First-principles data

At the DFT-r2SCAN level, Bi$_{3}$Ag$_{2}$NaS$_{6}$ (space group C2/m) shows an average net Bader charge per Na atom of 0.86 e, an average net Bader charge per Ag atom of 0.50 e, an average net Bader charge per Bi atom of 1.35 e and an average net Bader charge per S atom of -0.98 e.
According to DFT-r2SCAN, Ba$_{2}$VO$_{7}$P (space group Cm) has an average net Bader charge per Ba atom of 1.69 e, an average net Bader charge per V atom of 2.26 e, an average net Bader charge per P atom of 3.86 e and an average net Bader charge per O atom of -1.36 e.
At the DFT-r2SCAN level, Zn$_{2}$Ni$_{9}$Y (space group R$\bar{3}$m) shows an average net Bader charge per Y atom of 1.72 e, an average net Bader charge per Ni atom of -0.28 e and an average net Bader charge per Zn atom of 0.39 e.
According to DFT-r2SCAN, GeIrO$_{4}$ (space group Cmmm) has an average net Bader charge per Ge atom of 2.53 e, an average net Bader charge per Ir atom of 1.87 e and an average net Bader charge per O atom of -1.10 e.
At the DFT-r2SCAN level, Sn$_{4}$Au$_{4}$Zr$_{2}$Hf (space group I$\bar{4}$2m) shows an average net Bader charge per Hf atom of 1.80 e, an average net Bader charge per Zr atom of 1.70 e, an average net Bader charge per Au atom of -1.50 e and an average net Bader charge per Sn atom of 0.20 e.
At the r²SCAN+rVV10 level, SnGe$_{2}$As$_{3}$ (space group C2/m) shows an average net Bader charge per Sn atom of 0.62 e, an average net Bader charge per Ge atom of 0.26 e and an average net Bader charge per As atom of -0.38 e.
At the r²SCAN+U+rVV10 level, Rb3LiCr2Br9 (space group P-3m1) shows an average net Bader charge per Rb atom of 0.87 e, an average net Bader charge per Li atom of 0.91 e, an average net Bader charge per Cr atom of 1.41 e and an average net Bader charge per Br atom of -0.70 e.
According to DFT-r2SCAN, Co$_{9}$VTa$_{2}$ (space group P4/mmm) has an average net Bader charge per Ta atom of 1.27 e, an average net Bader charge per V atom of 1.09 e and an average net Bader charge per Co atom of -0.40 e.